r2SCANh run on PdSi26C27 in No. 216 finished: unit cell volume = 2244 Å³, number of atoms in the cell = 216, volume per atom = 10.39 Å³
r²SCAN run on Rh2ZnCoBi8 in I4/mmm finished: volume of the unit cell = 607.4 Å³, number of formula units Z = 2
r²SCAN run on AgRhSr3 in No. 14 finished: volume of the unit cell = 665.0 Å³, number of atoms in the cell = 20
HSEsol run on Cs4Sb2I3Cl9 in No. 99 finished: unit-cell volume = 626.4 Å³, number of formula units Z = 1
r²SCAN run on thenardite-type Ag2SO4 finished: unit cell volume (Z = 8) = 766.1 Å³
r2SCAN+rVV10 run on SbSCl in No. 62 finished: unit cell volume (Z = 4) = 303.1 Å³
r²SCAN run on PbSn3Nb2 in No. 43 finished: unit cell volume (48 atoms) = 1102 Å³
HSE run on Zn2AgY3 in No. 123 finished: unit cell volume = 140.6 Å³, number of atoms in the cell = 6
r²SCAN run on SnFeMn in No. 62 finished: unit cell volume (Z = 4) = 193.1 Å³
HSE run on Ga3In2As2Sb3 in No. 44 finished: volume of the conventional unit cell = 574.9 Å³, number of formula units Z = 2
r²SCAN run on AgLaSb2 in No. 129 finished: conventional cell volume (Z = 2) = 215.3 Å³
GGA-PBEsol run on Mg2NaRbP2 in No. 99 finished: conventional cell volume = 147.0 Å³, number of formula units Z = 1
HSE run on Li2Au2La in No. 139 finished: conventional cell volume (10 atoms) = 214.4 Å³
PET-MAD-S 1.6 (machine-learned potential) run on Bi2Mg4O9 in No. 165 finished: unit cell volume = 344.4 Å³, number of atoms in the cell = 30
r2SCAN+rVV10 run on ThAu2Rb2Se4 in No. 12 finished: unit cell volume = 507.8 Å³, number of atoms in the cell = 18
GGA-PBE run on TeMoO6 in No. 123 finished: cell volume V (8 atoms) = 111.3 Å³
r²SCAN run on Pd2YBa3O9 in No. 164 finished: conventional cell volume (Z = 1) = 210.8 Å³
GGA-PBEsol run on YAl2 in I41/amd finished: cell volume V = 238.1 Å³, number of atoms in the cell = 12
HSE run on Ta6AlGaP in P-6 finished: volume of the conventional unit cell = 149.6 Å³, number of formula units Z = 1
r2SCAN+SOC run on Zn5AgSi in P4/mmm finished: cell volume = 109.5 Å³, number of formula units Z = 1
BLYP run on MgTe in F-43m finished: volume of the unit cell = 286.3 Å³, number of atoms in the cell = 8
GGA-PBEsol run on MgHgTe2 in No. 160 finished: volume of the unit cell (hexagonal axes) = 406.9 Å³, number of formula units Z = 3
N12-SX run on RbGeH2 in No. 5 finished: unit cell volume (16 atoms) = 394.4 Å³
r²SCAN run on FeOHCl in No. 36 finished: cell volume V = 208.8 Å³, number of formula units Z = 4
HSE run on Ga4In3PAs6 in No. 8 finished: unit cell volume = 694.9 Å³, number of formula units Z = 2
HSE run on ZnK4SeS2 in No. 14 finished: conventional cell volume = 971.8 Å³, number of formula units Z = 4
r2SCAN+D3(BJ) run on ZrTiAs2O in C2/m finished: conventional cell volume (Z = 4) = 362.3 Å³
rigid-ion Morse (force field) run on CaIrO3-type Al2O3 finished: volume of the conventional unit cell (Z = 4) = 162.9 Å³
r²SCAN run on Ti2V2Al in C2/m finished: unit cell volume = 156.6 Å³, number of formula units Z = 2
LDA run on Ir4S3OCl4 in No. 156 finished: volume of the unit cell = 212.9 Å³, number of atoms in the cell = 12, volume per atom = 17.74 Å³
r2SCAN+rVV10 run on C13H12O5 in No. 4 finished: unit cell volume = 558.0 Å³, number of atoms in the cell = 60
MACE-MPA-0 (machine-learned potential) run on UAsS in No. 129 finished: cell volume V (Z = 2) = 120.2 Å³